Computed values

formula	space group	case	theory	remark	result
SrZrO3	Cmcm, #63	(110) surface	r2SCAN+rVV10	-	specific surface energy 1.52 J m-2
CuInTeS	I212121	-	r2SCAN+rVV10	-	mass density 5.58 g/cm3; energy relative to the most stable decomposition products 47 meV atom⁻¹; atomization energy per atom 3.53 eV per atom
WPt2Ge3	Pmc21, #26	-	r²SCAN	-	intensity reflection coefficient at 450 nm 47 %; intensity reflection coefficient at 550 nm 48 %; intensity reflection coefficient at 633 nm 49 %; intensity reflection coefficient at 650 nm 49 %
SrLaSbTe	R3m, #160	C_{Sb} defect, in the growth that favours it most	r2SCAN+rVV10 with HSE06 band edges	further charges may be stable	defect formation energy with EF halfway between the VBM and CBM 1.93 eV
Cs2K3AuP2	P63/mmc, #194	-	r2SCAN+rVV10	-	Cs-site Vzz -2.69 ×10²¹ V/m²; quadrupole asymmetry parameter for cesium 0.00; absolute value of the nuclear quadrupole coupling constant of cesium 0.223 MHz; frequency of the uppermost Cs NQR line 0.048 MHz; P-site Vzz 2.23 ×10²¹ V/m²; quadrupole asymmetry parameter for phosphorus 0.00
MgFeCrO4	P4122, #91	-	r2SCAN+U shifted to the HSE06 gap	-	long-wavelength refractive index 2.03; ε∞ 4.12; optical constant n at 589 nm 2.10; zero-frequency electronic birefringence Δn(0) 0.000; birefringence Δn at 589 nm 0.001; νd 18
Pt2SeS	Fmmm, #69	-	HSE	-	maximum first-shell S–neighbour separation r_max 2.358 Å
BiSe2	C2/m, #12	-	HSE06+D3	-	calculated E_gap 1.12 eV
GdSI	Pmmn, #59	at 300 K	r2SCAN+rVV10	-	lattice contribution to the thermal conductivity 2.0 W/mK; isotopically pure lattice thermal conductivity 2.0 W/mK; κL at 100 nm grain size 1.6 W/mK; lattice thermal diffusivity αL 1.7 mm²/s; ρc_v 1.13 MJ/(m³ K); mode-heat-capacity-weighted average anharmonic linewidth as a percentage of frequency 2.1
Cr3Pd7	C2/m	(010) surface, 7.7 Å film	GGA-PBEsol	not the ground state	specific surface energy 2.00 J m-2
AuAsSe	Pca21, #29	electrons as charge carriers	HSE06 + spin-orbit coupling	-	maximum power factor per unit relaxation time (PF/τ) at 300 K 5.4 ×10¹⁰ W/(m K² s); maximum power factor per unit relaxation time (PF/τ) at 600 K 14 ×10¹⁰ W/(m K² s); maximum power factor per unit relaxation time (PF/τ) at 900 K 29 ×10¹⁰ W/(m K² s)
Cs2Rb5O2Cl3	I4/mmm	-	r2SCAN+rVV10	-	Cs-site Vzz -17.6 ×10²¹ V/m²; quadrupole asymmetry parameter for cesium 0.00; absolute value of the nuclear quadrupole coupling constant of cesium 1.46 MHz; frequency of the uppermost Cs NQR line 0.312 MHz; O-site Vzz 0.006 ×10²¹ V/m²; quadrupole asymmetry parameter for oxygen 0.00